Computed values

Compound & Space group & System & Functional & Result \\
\hline
LaRuSbO6 & P312 & - & CHGNet 0.3.0 (machine-learned potential) & lowest q = 0 optical phonon frequency ν$_{opt}$ (minus sign if imaginary) 88.80 cm^-1 \\
La$_2$NiZn & Amm2, no. 38 & pressurized to 4.5 GPa & PET-OMat-S (machine-learned potential) & lowest q = 0 optical phonon frequency ν$_{opt}$ (minus sign if imaginary) 64.09 cm^-1 \\
Ga$_2$B$_2$NAs$_3$ & Cm, no. 8 & - & PET-OMAD-S (machine-learned potential) & lowest q = 0 optical phonon frequency ν$_{opt}$ (minus sign if imaginary) -448.1 cm^-1 \\
Hf$_4$AuC$_2$As & P$\bar{6}$m2, no. 187 & - & PET-OMat-S (machine-learned potential) & lowest q = 0 optical phonon frequency ν$_{opt}$ (minus sign if imaginary) 57.31 cm^-1 \\
BAl$_3$Sb$_4$ & R3m, no. 160 & pressurized to 1 GPa & MACE-MPA-0 (machine-learned potential) & lowest q = 0 optical phonon frequency ν$_{opt}$ (minus sign if imaginary) 42.18 cm^-1 \\
TiSi$_2$C$_3$ & P3m1, no. 156 & pressurized to 5 GPa & r2SCAN meta-GGA & lowest q = 0 optical phonon frequency ν$_{opt}$ (minus sign if imaginary) 55.58 cm^-1; lattice thermal conductivity (κ$_{xx}$ + κ$_{yy}$ + κ$_{zz}$)/3 at room temperature 83.63 W/m·K; lattice thermal conductivity perpendicular to the c axis at room temperature 116.2 W/m·K; Tr(κ$_L$)/3 at room temperature with zero isotopic mass variance 93.33 W/m·K \\
Hf$_2$ZrTiS$_4$Se$_4$ & C2/m, no. 12 & - & rVV10 & lowest q = 0 optical phonon frequency ν$_{opt}$ (minus sign if imaginary) -83.10 cm^-1 \\
ordered In$_{0.25}$Al$_{0.75}$P & P3m1, no. 156 & strained +4.5% in shear between [0001] and [1$\bar{1}$00] & r2SCAN meta-GGA & lowest q = 0 optical phonon frequency ν$_{opt}$ (minus sign if imaginary) 60.14 cm^-1; one-third of the trace of the high-frequency dielectric tensor 7.824; directionally averaged long-wavelength refractive index 2.797 \\
Co$_2$NiAl$_3$ & C2/m, no. 12 & (001)-plane biaxial strain: -4.5% & PET-OMat-S (machine-learned potential) & lowest q = 0 optical phonon frequency ν$_{opt}$ (minus sign if imaginary) 149.6 cm^-1 \\
SrCO$_3$ & R3m, no. 160 & uniaxial [1$\bar{1}$00] strain of +2% & HSE12s & lowest q = 0 optical phonon frequency ν$_{opt}$ (minus sign if imaginary) 88.94 cm^-1 \\
YHfPt4Al2 & P-6m2 & - & PET-OMat-S (machine-learned potential) & lowest q = 0 optical phonon frequency ν$_{opt}$ (minus sign if imaginary) 61.30 cm^-1 \\
GaSnSb & P$\bar{3}$m1, no. 164 & uniaxial [1$\bar{1}$00] strain of +1.5% & MACE-MPA-0 (machine-learned potential) & lowest q = 0 optical phonon frequency ν$_{opt}$ (minus sign if imaginary) 15.00 cm^-1 \\